* NbSO (No. 6): r2SCAN+D3(BJ) unit cell volume (Z = 2) 100.2 Å³
* Sr2V5O9 (P4/mmm): PBEsol unit cell volume 169.1 Å³, number of atoms in the cell 16, volume per atom 10.57 Å³
* La8Sc2Sb2SeS3 (C2/m): PET-OMat-S (machine-learned potential) unit cell volume (32 atoms) 958.5 Å³
* ZnNi2Fe (No. 47): optB88-vdW unit cell volume (4 atoms) 46.09 Å³
* CdSnS2 (P63mc): rVV10 unit cell volume 217.5 Å³, number of atoms in the cell 8
* NiZnBa2O5 (No. 189): r2SCAN+U unit cell volume (54 atoms) 798.1 Å³
* Mg5STe4 (R3m): LDA unit cell volume (hexagonal axes) 922.7 Å³, number of formula units Z 3
* VCo2Ge (No. 225): r2SCAN unit cell volume 187.5 Å³, number of atoms in the cell 16, volume per atom 11.72 Å³
* In2Mg2CaBa (No. 164): LAK unit cell volume 195.2 Å³, number of formula units Z 1
* ordered Si0.5Ge0.5O2 (No. 14): PBE unit cell volume (12 atoms) 106.4 Å³, volume per atom 8.864 Å³
* Al5Ag (No. 12): optB86b-vdW unit cell volume (12 atoms) 199.3 Å³
* TmAg2In (Fm-3m): PBEsol unit cell volume 327.1 Å³, number of formula units Z 4
* AgLaMgSi2 (No. 119): HSE12+SOC unit cell volume (Z = 2) 203.5 Å³
* NbVC2 (No. 123): PBEsol unit cell volume 40.39 Å³, number of formula units Z 1
* MnBa2SbO6 (No. 139): r2SCAN+U+rVV10 unit cell volume 266.4 Å³, number of formula units Z 2, volume per atom 13.32 Å³
* Ni2SiAs (No. 31): PBE unit cell volume (8 atoms) 106.3 Å³
* Ge2Si (No. 139): r2SCAN+rVV10 unit cell volume 110.8 Å³, number of formula units Z 2
* Sc5Cu2Sb (I4/mcm): r2SCAN unit cell volume 654.7 Å³, number of atoms in the cell 32, volume per atom 20.46 Å³
* W3Zr3C5 (No. 8): MACE-MPA-0 (machine-learned potential) unit cell volume 276.0 Å³, number of formula units Z 2
* ordered Mg0.6Zn0.4S0.6Se0.4 (No. 8): PBE0 unit cell volume 456.9 Å³, number of atoms in the cell 20
* 4H-ZnS (No. 186): vdW-DF3-opt1 unit cell volume 154.4 Å³, number of atoms in the cell 8, volume per atom 19.31 Å³
* Ba4NiAu (C2/m): PBEsol unit cell volume 521.6 Å³, number of atoms in the cell 12, volume per atom 43.47 Å³
* C14H12ClCuN2O4 (No. 15): r2SCAN+rVV10 unit cell volume (136 atoms) 1323 Å³
* Cs2KRbAu2P2 (Pm): SevenNet-l3i5 (machine-learned potential) unit cell volume (8 atoms) 273.1 Å³, volume per atom 34.14 Å³